We ran DFT (r2SCAN) on NiIrSn4 in P4/mmm and found that its reflectance (450 nm) is 55 %, its reflectance (550 nm) is 55 %, its reflectance (633 nm) is 52 % and its reflectance (650 nm) is 52 %.

When TiPtAu in P4/nmm is calculated with DFT (r2SCAN), the reflectance (450 nm) is 52 %, the reflectance (550 nm) is 53 %, the reflectance (633 nm) is 51 % and the reflectance (650 nm) is 51 %.

We ran DFT (r2SCAN) on La3YIr8 in R3m and found that its reflectance (450 nm) is 56 %, its reflectance (550 nm) is 61 %, its reflectance (633 nm) is 72 % and its reflectance (650 nm) is 72 %.

When Mg3Cu4Al7 in C2/m is calculated with DFT (r2SCAN), the reflectance (450 nm) is 76 %, the reflectance (550 nm) is 72 %, the reflectance (633 nm) is 73 % and the reflectance (650 nm) is 73 %.

We ran r²SCAN+rVV10 on Ca2LaSe3 in Immm and found that its reflectance (450 nm) is 13 %, its reflectance (550 nm) is 8 %, its reflectance (633 nm) is 9 % and its reflectance (650 nm) is 10 %.

When brownmillerite Ca2MnAlO5 is calculated with r²SCAN+U, the reflectance (450 nm) is 7 %, the reflectance (550 nm) is 13 %, the reflectance (633 nm) is 12 % and the reflectance (650 nm) is 12 %.

When Sc2NiRu5B2 in P4/mbm is calculated with DFT (r2SCAN), the reflectance (450 nm) is 50 %, the reflectance (550 nm) is 56 %, the reflectance (633 nm) is 67 % and the reflectance (650 nm) is 68 %.

When Mg5Pd3 in I4/mcm is calculated with DFT (r2SCAN), the reflectance (450 nm) is 54 %, the reflectance (550 nm) is 69 %, the reflectance (633 nm) is 75 % and the reflectance (650 nm) is 78 %.